Calculated properties

Compound, Space group, Theory, Incompressibility [GPa]
LaMnGa, P4/nmm, r2SCAN, 53
CdY3Al2, P4/mmm, PET-OMat-S (machine-learned potential), 61
MgBe2As2, P-3m1, r2SCAN, 82
LiCaN, P4_2/mmc, PET-OMat-S (machine-learned potential), 64
Co3GeAl2, P4/mmm, PBEsol, 191
D022 NbNi3, -, r2SCAN, 230
Co2CrS4, Imma, r2SCAN, 99
PtCu2Al, I-4m2, PBEsol, 187
Sr2Mg(BO3)2, C2/m, r2SCAN, 109
Fe2NiSn, P4/mmm, HISS, 122
SrAcFeTaO6, P21, r2SCAN+U, 147
Sc4In4N, P4/mmm, r2SCAN, 85
C12H12BiI3N2, P-1, r2SCAN+rVV10, 12
Ti2ReSi6, C222, r2SCAN, 182
TiZnIn, P63/mmc, r2SCAN, 105
AgSnTeO6, C2/c, r2SCAN, 97